Formula	Space group	System	Functional	Remark	Result	measured
NiRu2Al3	P-3m1	-	DFT (LDA)	-	formation enthalpy -0.71 eV atom⁻¹	-
KNb2B2O2	R-3m	-	DFT (r2SCAN)	-	formation enthalpy -1.63 eV atom⁻¹	-
Rb2MnPdF6	P4/mmm	-	r2SCAN+U	-	magnetic moment 0.00 μB per atom	-
PdBi2	I4/mmm	-	r2SCAN+rVV10	-	D_calc 11.79 g/cm3; ΔE vs. competing phases 40 meV per atom; crystal binding energy relative to isolated atoms 3.35 eV atom⁻¹; density of states at the Fermi level 0.42 per eV per atom	density = 11.87 g/cm³ (β, X-ray density)
RbYCdN2	P222	biaxial ε_∥ = -1.2%, (100) plane	DFT-PBEsol	-	a 5.905 Å; lattice parameter b 6.046 Å; lattice constant c 6.600 Å; D_calc 4.437 g/cm3; mean distance to the closest neighbouring atom 2.460 Å; shortest Cd nearest-neighbour distance 2.364 Å	-
Ca4FeO5	R-3m	-	r2SCAN+U	-	formation enthalpy -2.90 eV atom⁻¹	-
NaLaO2	R-3m	-	DFT (LDA)	-	static k value 18.7	-
ilmenite-type MgGeO3	R-3	at 8 GPa	DFT (LDA)	-	direction-averaged hole mass m_h (harmonic mean) 1.929 m_e	-
TiSiO4	Cmmm	-	DFT-PBEsol	without LO-TO splitting	maximum zone-center phonon frequency (no LO-TO splitting) 849 cm^-1	-
minrecordite CaZnC2O6	-	-	rSCAN	-	effective mass of electrons 1.05 m_e	-
WAlC2	P3m1	-	DFT (r2SCAN)	-	basal-plane ρλ 17.88 10⁻¹⁶ Ω m²; c-axis resistivity scaling figure of merit (ρ_0λ) 12.90 10⁻¹⁶ Ω m²	-
thallium(III) selenide (Tl2Se3)	Cmc2_1	spin-paired calculation	r2SCAN+rVV10	-	D_calc 7.40 g/cm3; crystal binding energy relative to isolated atoms 2.83 eV atom⁻¹	-
ordered Ga0.5Al0.5Cl2	P4/n	-	DD-r2SCANH with spin-orbit coupling	-	DD-r²SCANH direct–fundamental gap difference E_g,dir − E_g 0.15 eV	-
MgZrN2	P-6m2	-	r2SCAN+rVV10	-	conduction-band density of states effective mass 2.07 m_e; m*_e along the lightest axis 0.37 m_e; heaviest principal electron mass 3.69 m_e; splitting between the lowest and next conduction bands at the conduction band minimum 1.49 eV; hole density-of-states effective mass 0.68 m_e; effective hole mass m_h* along the direction of smallest mass 0.17 m_e	-
ordered Cd0.5Hg0.5S	P-4m2	-	DFT-PBE	-	average volume per atom 26.9 Å³/atom	-
zinc-blende SiGe	F-43m	-1% biaxial strain in the (001) plane	GFN1-xTB (tight binding)	-	average volume per atom 22.9 Å³/atom	-